{"compound": "orthorhombic BiCN₂F", "space_group": "Cmcm", "method": "r2SCAN+SOC", "reciprocal of the direction-averaged inverse hole effective mass [m_0]": 0.605}
{"compound": "monoclinic CaO₂", "space_group": "C2/c", "system": "(001) plane strained biaxially by -4.5%", "method": "LDA", "E_strained − E_unstrained [meV/atom]": 35.17, "mean biaxial stress (tension positive) [GPa]": -11.45}
{"compound": "monoclinic FeNi", "space_group": "C2/m", "system": "(100) slab, FeNi termination above FeNi", "method": "r2SCAN", "work function Φ [eV]": 4.92}
{"compound": "PdCu5Au4", "space_group": "P4/mmm", "method": "r2SCAN", "ρλ product along the least favorable axis [×10⁻¹⁶ Ω m²]": 11.7}
{"compound": "tetragonal Mg₄In₁₀Ga", "space_group": "I4/m", "method": "r2SCAN", "interband contribution to ε_2 at 3 eV": 7.8, "interband contribution to ε_2 at 5 eV": 2.0}
{"compound": "tetragonal BaLaFe₂O₅", "space_group": "P4/mmm", "method": "r2SCAN", "remark": "doubtful", "volume per atom [A^3/atom]": 13.5}
{"compound": "tetragonal CrFe₂Pt", "space_group": "I4/mmm", "method": "r2SCAN", "interband contribution to ε_2 at 0.5 eV": 8.8, "interband contribution to ε_2 at 0.75 eV": 9.8, "interband contribution to ε_2 at 1 eV": 14, "interband contribution to ε_2 at 1.25 eV": 22, "interband contribution to ε_2 at 1.5 eV": 31, "interband contribution to ε_2 at 2 eV": 30}
{"compound": "cubic CaPtSi", "space_group": "P2₁3", "system": "p-type carriers", "method": "r2SCAN+SOC", "remark": "The undoped crystal's own electrons and holes change the coefficient by 10 μV/K or more up to 10²¹ per cm³ at 300 K, up to 10²¹ at 600 K and up to 10²¹ at 900 K, and the second set's often at heavier doping and lower temperature too. Those values hang on the overlap, and on giving electrons and holes the same relaxation time. HSE06 gives these bands no gap", "Seebeck coefficient α for a doping density of 1e+18/cm³ at 300 K [μV K⁻¹]": 8, "Seebeck coefficient α for a doping density of 1e+19/cm³ at 300 K [μV K⁻¹]": 8, "Seebeck coefficient α for a doping density of 1e+20/cm³ at 300 K [μV K⁻¹]": 8, "Seebeck coefficient α for a doping density of 1e+21/cm³ at 300 K [μV K⁻¹]": 8}